## Lu<sub>3</sub>Y<sub>5</sub>O<sub>12</sub> [P1, #1]
r2SCAN results
remark: signs depend on the cell's orientation
electrooptic constant r<sub>53</sub>: 0.05 pm/V
electrooptic constant r<sub>33</sub>: -0.05 pm/V
electrooptic constant r<sub>21</sub>: 0.05 pm/V
electrooptic constant r<sub>12</sub>: 0.04 pm/V
electrooptic constant r<sub>42</sub>: -0.04 pm/V
electrooptic constant r<sub>41</sub>: 0.03 pm/V

## Pm-3m LaPb3(100) on Fm-3m Li3Sb(110)
r²SCAN+rVV10 results
shortest nearest-neighbour distance across the interface: 2.91 Å
interfacial dipole: -0.324 eV

## RuCrP2 [Pmc21]
SevenNet-0 (machine-learned potential) results
ΔE<sub>f</sub>: -0.6 eV atom⁻¹

## ordered CoCu<sub>2</sub>Al<sub>2.5</sub>In<sub>1.5</sub> [C2, #5]
PBEsol results
ρ: 6.711 g/cm³
avg. NN distance r<sub>NN</sub>: 2.494 Å
unit cell dimension a: 5.961 Å
unit-cell parameter b: 11.89 Å
c: 5.943 Å
β (conventional cell): 90.58 deg

## SrCaMgIn [F-43m, #216]
r2SCAN results
colour parameter L*: 84
a* (CIELAB colour): -3
CIE b*: -2
C*: 4

## Al<sub>2</sub>SSe<sub>2</sub> [P-3m1, #164]
HSE12 results
calculated electronic band gap: 1.6 eV

## BaTb<sub>2</sub>NiO<sub>5</sub> [Immm, #71]
r²SCAN+U and HSE06 results
total (electronic + ionic) dielectric constant: 22

## molybdenum diboride [P6<sub>3</sub>/mmc, #194]
HSE06 results
lowest q = 0 optical phonon frequency ν<sub>opt</sub> (minus sign if imaginary): 123.4 1/cm

## molybdenum(VI) oxide [Pna2<sub>1</sub>, #33], O self-interstitial (O<sub>i</sub>)
r²SCAN with HSE06 band edges results
remark: further charges may be stable
number of unpaired electrons per defect of charge +4: 2
number of unpaired electrons per defect of charge +3: 1
number of unpaired electrons per defect of charge +1: 1
number of unpaired electrons per defect of charge 0: 0.00
number of unpaired electrons per defect of charge -2: 0.00

## YNiPdIn [F-43m, #216]
r2SCAN results
reflectance at 450 nm: 39 %
reflectance at 550 nm: 62 %
reflectance at 633 nm: 59 %
reflectance at 650 nm: 58 %

## Cu<sub>2</sub>BeSiSe<sub>4</sub> [I-42m, #121]
r2SCAN results
aa component of the lattice thermal conductivity tensor at room temperature (BTE with r2SCAN force constants): 8.59 W/mK
lattice thermal cond. κ<sub>latt</sub> ∥ b (T = 300 K, r2SCAN, Boltzmann eq.): 8.59 W/mK
c-axis lattice thermal conductivity at room temperature from the Boltzmann transport equation with r2SCAN: 6.84 W/mK
phonon mean free path at which the normalized cumulative κ<sub>L</sub> reaches 0.5 (BTE with r2SCAN, T = 300 K): 106.1 nm
direction-averaged phonon thermal conductivity of the isotopically pure crystal at room temperature from the Boltzmann transport equation with r2SCAN: 8.14 W/mK
Γ<sub>4ph</sub>/Γ<sub>total</sub> of heat-carrying phonons at room temperature (r2SCAN, BTE): 13.2 %

## I4<sub>1</sub>md TaAs (103) grown on R-3c InF<sub>3</sub> (10-14)
r²SCAN+rVV10 results
remark: this method failed a lab check: work of separation
interfacial work of separation: 1.05 J m-2

## MgV<sub>6</sub>O<sub>15</sub> [P1, #1]
r²SCAN+U results
principal EFG component V<sub>zz</sub> at the Mg site: -1.33 ×10²¹ V/m²
(V<sub>xx</sub> − V<sub>yy</sub>)/V<sub>zz</sub> at the Mg site: 0.83
unsigned quadrupole coupling constant (QCC) of Mg: 6.41 MHz
maximum magnesium nuclear quadrupole resonance (NQR) frequency: 1.74 MHz

## thallium bismuth telluride [R-3m, #166]
r²SCAN+rVV10 results
centroid of the Tl-projected phonon DOS: 43 1/cm
centroid of the Bi-projected phonon DOS: 64 1/cm
centroid of the Te-projected phonon DOS: 87 1/cm

## Au4Pb3 [Cmcm]
r2SCAN results
net magnetic moment μ: 0.0 μB per atom

## FeCo<sub>4</sub>Pd [P3m1, #156]
SevenNet-l3i5 (machine-learned potential) results
ΔE<sub>f</sub>: 0.1 eV atom⁻¹

## FeSn2C6P6 [P-31m]
rVV10 results
volume: 22 Å³ per atom

## Ba2RhSbO6 [Fm-3m]
r2SCAN results
interband threshold energy E<sub>ib</sub>: 2.35 eV
solar absorptance of an opaque sample: 83 %
VLT (10 nm film): 83 %
average interband contribution to Im(ε) in the 800–2500 nm range: 0.49

## Ga12Al6Sn [R-3m]
r2SCAN results
volume: 19 Å³ per atom

## A15 Cr<sub>3</sub>Rh, strained +3% in shear between [110] and [001]
r2SCAN results
average DOS within approximately ±0.2 eV of the Fermi level: 1.493 states/eV per atom
strain-induced change in total energy: 2.736 meV per atom
shear component of the stress tensor: 2.354 GPa

## Ta<sub>5</sub>Cr<sub>4</sub>Rh [P4/mmm, #123]
r2SCAN results
J<sub>s</sub>: 0.13 T
degree of spin polarisation at the Fermi energy: -45 %

## Sr8Pd3Ag2 [Cmmm]
r2SCAN results
ρλ product along the least favorable axis: 37.9 ×10⁻¹⁶ Ω m²

## C<sub>6</sub>H<sub>4</sub>Br<sub>2</sub>O<sub>2</sub>S [Pc, #7], biaxially strained by +1% in the (001) plane
r²SCAN+D3(BJ) results
m<sub>h</sub>* (harmonic average over directions): 4.905 m_e
strain-induced change in total energy: 0.133 meV per atom
average in-plane stress (tensile positive): 0.182 GPa

## SrCd(SO<sub>4</sub>)<sub>2</sub> [P-3, #147]
r2SCAN results
effective hole mass parallel to the ab plane: 3.5 m_e
m<sub>h</sub>* (∥ c): 2.7 m_e